Q: What does r²SCAN+rVV10 give for 1L α-In2Se3 (tetrahedral In down) supported on Os(0001) (remark: the sheet didn't stay whole)?
A: The unrelaxed work of separation is 2.47 J/m², the spacing is 2.23 Å, the work function of the contact is 5.51 eV and the change of vacuum level on adding the sheet is -0.180 eV.

Q: What does r²SCAN+rVV10 give for 1L HfSe2 supported on Re(0001)?
A: The unrelaxed work of separation is 1.230 J/m², the spacing is 2.473 Å and the work function of the contact is 5.035 eV.

Q: What does r²SCAN+rVV10 give for 1L WSi2N4 supported on Ru(0001)?
A: The unrelaxed work of separation is 0.499 J/m², the spacing is 3.13 Å, the work function of the contact is 4.99 eV and the change of vacuum level on adding the sheet is -1.20 eV.

Q: What does r²SCAN+rVV10 give for 1L SnS2 supported on PdTe2?
A: The unrelaxed work of separation is 0.253 J/m², the spacing is 3.359 Å, the work function of the contact is 4.789 eV and the change of vacuum level on adding the sheet is 0.421 eV.

Task: estimate the r²SCAN+rVV10 result for 1L SnO supported on NbN(100) (remark: the sheet didn't stay whole).
Answer: unrelaxed work of separation 1.28 J/m², spacing 2.80 Å, work function of the contact 3.16 eV and change of vacuum level on adding the sheet 0.389 eV

Task: estimate the r²SCAN+rVV10 result for 1L ZrSe3 supported on graphite.
Answer: unrelaxed work of separation 0.299 J/m², spacing 3.52 Å, work function of the contact 4.52 eV and change of vacuum level on adding the sheet 0.397 eV

Task: estimate the r²SCAN+rVV10 result for 1L ZrNCl supported on Co(10-10).
Answer: unrelaxed work of separation 0.439 J/m², spacing 2.69 Å, work function of the contact 4.84 eV and change of vacuum level on adding the sheet -0.142 eV

Task: estimate the r²SCAN+rVV10 result for monolayer WSi2N4 on NbS2.
Answer: unrelaxed work of separation 0.342 J/m², spacing 3.30 Å, work function of the contact 6.28 eV and change of vacuum level on adding the sheet -1.06 eV

Q: What does r²SCAN+rVV10 give for 1L MoSSe (S side down) supported on Mo(100) (remark: the sheet didn't stay whole)?
A: The unrelaxed work of separation is 2.93 J/m², the spacing is 2.04 Å, the work function of the contact is 3.91 eV and the change of vacuum level on adding the sheet is 0.375 eV.

Task: estimate the r²SCAN+rVV10 result for 1L PtSe2 supported on W(100) (remark: the sheet didn't stay whole).
Answer: unrelaxed work of separation 5.021 J/m², spacing 1.814 Å, work function of the contact 4.223 eV and change of vacuum level on adding the sheet 0.782 eV

Task: estimate the r²SCAN+rVV10 result for monolayer HfS2 on HfSiS.
Answer: unrelaxed work of separation 0.264 J/m², spacing 3.266 Å, work function of the contact 4.734 eV and change of vacuum level on adding the sheet 0.415 eV

Task: estimate the r²SCAN+rVV10 result for monolayer ZrS2 on Rh(111) (remark: the sheet didn't stay whole).
Answer: unrelaxed work of separation 2.41 J/m², spacing 2.00 Å, work function of the contact 5.21 eV and change of vacuum level on adding the sheet 0.141 eV

Task: estimate the r²SCAN+rVV10 result for 1L BiOBr supported on VS2.
Answer: unrelaxed work of separation 0.252 J/m², spacing 3.241 Å and work function of the contact 5.671 eV

Task: estimate the r²SCAN+rVV10 result for 1L InSe supported on Ni(111).
Answer: unrelaxed work of separation 1.03 J/m², spacing 2.23 Å, work function of the contact 5.04 eV and change of vacuum level on adding the sheet -0.512 eV

Task: estimate the r²SCAN+rVV10 result for 1L PtTe2 supported on HfSiS.
Answer: unrelaxed work of separation 0.332 J/m², spacing 3.166 Å, work function of the contact 4.741 eV and change of vacuum level on adding the sheet 0.014 eV

Q: What does r²SCAN+rVV10 give for 1L BiOBr supported on Re(10-10)?
A: The unrelaxed work of separation is 0.635 J/m², the spacing is 2.66 Å, the work function of the contact is 4.81 eV and the change of vacuum level on adding the sheet is -0.427 eV.

Task: estimate the r²SCAN+rVV10 result for 1L phosphorene supported on IrTe2.
Answer: unrelaxed work of separation 0.335 J/m², spacing 3.42 Å, work function of the contact 5.09 eV and change of vacuum level on adding the sheet -0.0552 eV

Q: What does r²SCAN+rVV10 give for monolayer SnS2 on In(101)?
A: The unrelaxed work of separation is 0.580 J/m², the spacing is 2.74 Å, the work function of the contact is 3.94 eV and the change of vacuum level on adding the sheet is 1.15 eV.